Ru on Cu's site in Cu3PSe2S2 (space group Pmn21) was studied in r²SCAN, against HSE06's band edges, where its donor ionisation energy (EC − ED) equals 0.90 eV, its acceptor level above the VBM equals 1.29 eV and its ionization energy of the deepest defect level, measured from the nearer band edge equals 0.67 eV.
Al in an interstitial position (Alᵢ) in Cd₂Si₂As₃P (space group No. 5) was studied in r²SCAN, against HSE06's band edges, where its donor ionisation energy (EC − ED) equals 0.48 eV, its acceptor level above the VBM equals 1.36 eV and its ionization energy of the deepest defect level, measured from the nearer band edge equals 0.81 eV.